DFT results

Au8GeSb2 [C2/m] / DFT (r2SCAN) / hyperbolic window width: 0.00 eV / interband ε_2 averaged over 800–2500 nm: 72